Calculated properties

With r2SCAN+rVV10, we obtain for K3SiCl6 (P-1, no. 2) a volume of 31.4 Å³/atom. With revPBE, we obtain for Ca4TeS3 (Pm-3m, no. 221) a hole mass (harmonic mean over directions) of 0.412 m_e. Calculations on Ba2CaP2 (Ibam, no. 72) with r²SCAN yield a Fröhlich coupling α of the electrons of 1.54, a binding of the electrons' large polaron of 35.3 meV, a Fröhlich coupling α of the holes of 1.72, a binding of the holes' large polaron of 39.5 meV, an electronic permittivity behind the polarons of 7.06 and a static permittivity behind the polarons of 29.7. Calculations on Ca4Tl3Ge4 (C2/m, no. 12) with r²SCAN yield a volume of 25.4 Å³/atom. With HSE, we obtain for Cs2InBi (R3, no. 146) a calculated band gap of 0.38 eV. With r2SCAN+rVV10, we obtain for cubic barium fluoride (Fm-3m, no. 225) a change of the mean refractive index with pressure of 4.89 10⁻³ per GPa, a largest stress-optic coefficient of 6.2 per TPa, a largest acousto-optic figure of merit for longitudinal sound of 1.61 10⁻¹⁵ s³/kg and a largest Brillouin figure n⁷p²/ρv of 47.3 10⁻⁹ m² s/kg. Calculations on La4O4SeS (C2/m, no. 12) with GGA-PBEsol yield a density of 6.170 g/cm³, a mean distance to the nearest neighbour of 2.525 Å, a lattice constant a of 15.62 Å, a lattice constant b of 4.032 Å, a lattice constant c of 6.984 Å and a β of the conventional cell of 116.6 °. With HSE, we obtain for LuCu5S4 (R3m, no. 160) a formation energy of -0.77 eV/atom.